Simulation summary

r2SCAN+rVV10 gives MoSeS (space group P-3m1) (at 600 K) a median MFP of heat-carrying phonons of 61 nm, a median group velocity of heat-carrying phonons of 3.2 km s⁻¹ and a τ_median of heat-conducting phonons of 14 ps.
r2SCAN gives a (110) slab of Mg3PdZn (thickness t ≈ 9 Å (ordered-cell indices), Cd substitution at the outermost Mg sites) a near-Fermi-level density of states (DOS, window half-width ≈ 0.2 eV) of 0.419 states/eV per atom.